Computed values

Cu2InBSe4 (Ama2); WC (remark: doubtful: it includes the strain energy of another functional's geometry); energy relative to the I-4 order: 36.32 meV/atom